DFT results

Calculations on C8H8Cu3Na2O16 in P-1 with r2SCAN+U+rVV10 yield an average QTAIM atomic volume of Na of 8.2 Å³, an average QTAIM atomic volume of Cu of 9.3 Å³, an average QTAIM atomic volume of H of 6.9 Å³, an average QTAIM atomic volume of C of 6.4 Å³ and an average QTAIM atomic volume of O of 15.5 Å³.
With r2SCAN, we obtain for La2Pt4SnSb3 (lanthanum platinum tin antimonide) in P-4m2, tetragonal an average QTAIM atomic volume of La of 22.9 Å³, an average QTAIM atomic volume of Pt of 24.5 Å³, an average QTAIM atomic volume of Sn of 20.2 Å³ and an average QTAIM atomic volume of Sb of 21.6 Å³.
Calculations on the Sr-Mg-Sn-Bi compound Sr2Mg4Sn3Bi in P-4m2, tetragonal with r2SCAN yield an average QTAIM atomic volume of Sr of 23.0 Å³, an average QTAIM atomic volume of Mg of 8.3 Å³, an average QTAIM atomic volume of Sn of 54.5 Å³ and an average QTAIM atomic volume of Bi of 44.8 Å³.
Calculations on C14H15N3 in P-1, triclinic with r2SCAN+rVV10 yield an average QTAIM atomic volume of C of 9.6 Å³, an average QTAIM atomic volume of H of 6.3 Å³ and an average QTAIM atomic volume of N of 18.4 Å³.
With r2SCAN, we obtain for the Mn-Pd-Cu compound MnPd6Cu5 in Cmmm, orthorhombic an average QTAIM atomic volume of Mn of 10.4 Å³, an average QTAIM atomic volume of Pd of 16.0 Å³ and an average QTAIM atomic volume of Cu of 11.1 Å³.
With r2SCAN, we obtain for the Ta-Pd-Al compound TaPd8Al2 in Immm, orthorhombic an average QTAIM atomic volume of Ta of 12.8 Å³, an average QTAIM atomic volume of Pd of 17.7 Å³ and an average QTAIM atomic volume of Al of 6.2 Å³.
With r2SCAN, we obtain for ordered Sr0.25Ca0.75Rh2 in R3m, rhombohedral an average QTAIM atomic volume of Sr of 16.3 Å³, an average QTAIM atomic volume of Ca of 12.7 Å³ and an average QTAIM atomic volume of Rh of 20.1 Å³.
With r2SCAN, we obtain for the Hf-Ti-Mn compound HfTiMn in Imma, orthorhombic an average QTAIM atomic volume of Hf of 18.6 Å³, an average QTAIM atomic volume of Ti of 14.2 Å³ and an average QTAIM atomic volume of Mn of 20.1 Å³.
With r2SCAN+rVV10, we obtain for BaSr2SnSe4 in Imma an average QTAIM atomic volume of Ba of 26.8 Å³, an average QTAIM atomic volume of Sr of 19.8 Å³, an average QTAIM atomic volume of Sn of 26.2 Å³ and an average QTAIM atomic volume of Se of 39.2 Å³.
Calculations on the Mg-Ag-Zn compound MgAg4Zn2 in I4/mmm, tetragonal with r2SCAN yield an average QTAIM atomic volume of Mg of 7.4 Å³, an average QTAIM atomic volume of Ag of 21.4 Å³ and an average QTAIM atomic volume of Zn of 14.0 Å³.
Calculations on La5CoRe3O16 in P-1 with r2SCAN+U yield an average QTAIM atomic volume of La of 17.7 Å³, an average QTAIM atomic volume of Co of 9.1 Å³, an average QTAIM atomic volume of Re of 9.8 Å³ and an average QTAIM atomic volume of O of 12.3 Å³.
Calculations on Ag2CdGeTe3Se in Cm, monoclinic with r2SCAN+rVV10 yield an average QTAIM atomic volume of Ag of 24.5 Å³, an average QTAIM atomic volume of Cd of 24.3 Å³, an average QTAIM atomic volume of Ge of 19.8 Å³, an average QTAIM atomic volume of Te of 38.7 Å³ and an average QTAIM atomic volume of Se of 31.2 Å³.
With r2SCAN, we obtain for the Y-Pt-Sn compound Y3PtSn3 in C2/m, monoclinic an average QTAIM atomic volume of Y of 17.4 Å³, an average QTAIM atomic volume of Pt of 28.4 Å³ and an average QTAIM atomic volume of Sn of 31.9 Å³.
With r2SCAN, we obtain for the Hf-Cr-Ga compound HfCr6Ga6 in Imm2, orthorhombic an average QTAIM atomic volume of Hf of 16.0 Å³, an average QTAIM atomic volume of Cr of 12.8 Å³ and an average QTAIM atomic volume of Ga of 18.1 Å³.
Calculations on Ba2UNpS6 in P21/c with r2SCAN+rVV10 yield an average QTAIM atomic volume of Ba of 27.4 Å³, an average QTAIM atomic volume of U of 18.4 Å³, an average QTAIM atomic volume of Np of 20.1 Å³ and an average QTAIM atomic volume of S of 30.9 Å³.
Calculations on the Sc-Pt-Cu compound Sc2PtCu in Fm-3m, cubic with r2SCAN yield an average QTAIM atomic volume of Sc of 10.7 Å³, an average QTAIM atomic volume of Pt of 28.8 Å³ and an average QTAIM atomic volume of Cu of 19.0 Å³.